DFT results

| Crystal | Symmetry | Functional | Nearest neighbours (Pd–Sn) [Å] | Nearest neighbours (Nb–Nb) [Å] |
|---|---|---|---|---|
| SnPdNb | P6_3/mmc, #194 | DFT-r2SCAN | 2.65 | 2.93 |